Calculated properties

According to r²SCAN, trigonal SnNbScC (#164) has an E_above_hull of 65 meV atom⁻¹, a cohesive energy of 5.97 eV atom⁻¹, a D(EF) of 0.56 per eV per atom, a γ_band of 5.24 mJ/(mol K²), a density of 6.58 g cm⁻³ and a formation energy E_f calculated with spin–orbit coupling (SOC) of -0.633 eV atom⁻¹.

According to r²SCAN, orthorhombic PtRhRuTi (#47) has an E_above_hull of 55 meV atom⁻¹, a cohesive energy of 6.18 eV atom⁻¹, a D(EF) of 0.83 per eV per atom, a γ_band of 7.80 mJ/(mol K²), a density of 13.02 g cm⁻³ and a formation energy E_f calculated with spin–orbit coupling (SOC) of -0.659 eV atom⁻¹.